compound  space group  functional  result
copper magnesium fluoride (CuMgF₅)  C2/c  r2SCAN  elastic constant (C46) 8.5 GPa
Mg₂Au₂In intermetallic  P4/mbm  r2SCAN  elastic constant (C11) 130 GPa; elastic constant (C12) 60.1 GPa; elastic constant (C13) 68.2 GPa; elastic constant (C33) 80.2 GPa; elastic constant (C44) 39.8 GPa; elastic constant (C66) 34.2 GPa
barium lutetium oxide (Ba₄Lu₆O₁₃)  Iba2  r2SCAN  elastic constant (C44) 50.6 GPa; elastic constant (C55) 54.5 GPa; elastic constant (C66) 56.4 GPa
Sc₂Sn₅ intermetallic  Pmmn  r2SCAN  elastic constant (C11) 112 GPa; elastic constant (C12) 60.8 GPa; elastic constant (C13) 36.5 GPa; elastic constant (C22) 121 GPa; elastic constant (C23) 35.3 GPa; elastic constant (C33) 112 GPa
zirconium iridium bismuth antimonide (Zr₂Ir₂BiSb)  Pm  r2SCAN  elastic constant (C46) 0.8 GPa
Ag1 P2 Sc1 Se6  P3̄1c  r²SCAN+rVV10  elastic constant (C11) 77.8 GPa; elastic constant (C12) 34.4 GPa; elastic constant (C13) 10.3 GPa; elastic constant (C33) 29.8 GPa; elastic constant (C44) 10.6 GPa; elastic constant (C15) -3.5 GPa
Ti4SbPN2  P-6m2  r2SCAN  elastic constant (C11) 237 GPa; elastic constant (C12) 160 GPa; elastic constant (C13) 129 GPa; elastic constant (C33) 283 GPa; elastic constant (C44) 123 GPa
Ge1 Ni1 Sc2 Si1  C2/m  r2SCAN  elastic constant (C44) 74.2 GPa; elastic constant (C55) 77.9 GPa; elastic constant (C66) 72.4 GPa; elastic constant (C15) 7.6 GPa; elastic constant (C25) 1.0 GPa; elastic constant (C35) 2.2 GPa
As1 In3 Se2 Te1  Cm  r²SCAN+rVV10  elastic constant (C46) 5.5 GPa
CoPt₉Cu₂ intermetallic  P4/mmm  r2SCAN  elastic constant (C11) 324 GPa; elastic constant (C12) 204 GPa; elastic constant (C13) 205 GPa; elastic constant (C33) 325 GPa; elastic constant (C44) 103 GPa; elastic constant (C66) 106 GPa
samarium ruthenium germanide (Sm₃Ru₂Ge₂)  Pbcm  r2SCAN  elastic constant (C11) 137 GPa; elastic constant (C12) 70.2 GPa; elastic constant (C13) 85.8 GPa; elastic constant (C22) 148 GPa; elastic constant (C23) 80.9 GPa; elastic constant (C33) 148 GPa
W₂Mo₅ intermetallic  R3̄m  r2SCAN  elastic constant (C11) 463 GPa; elastic constant (C12) 187 GPa; elastic constant (C13) 207 GPa; elastic constant (C33) 446 GPa; elastic constant (C44) 152 GPa; elastic constant (C14) -25.1 GPa